| Crystal | Space group | Method | Enthalpy of formation [eV/atom] |
|---|---|---|---|
| Zr₃W₃Sb₄Te₁₀ | R3m | r2SCAN+rVV10 | -0.36 |
| ScMoC₂ | R3̄m | r2SCAN meta-GGA | -0.44 |
| ScCuAgIn | F4̄3m | r2SCAN meta-GGA | -0.32 |
| Zr₄Cu₃Ni₅Sn₄ | P4̄3m | PET-OMat-S (machine-learned potential) | -0.41 |
| MgY₂GeO₆ | R3̄ | HSE06 hybrid DFT | -2.94 |
| Hf₂CoCuGe₂ | P3m1 | MACE-MPA-0 (machine-learned potential) | -0.57 |
| Zr3Cu4Sn2 | P-62m | r2SCAN meta-GGA | -0.31 |
| Zr₃Se₄ | C2/m | r2SCAN meta-GGA | -1.52 |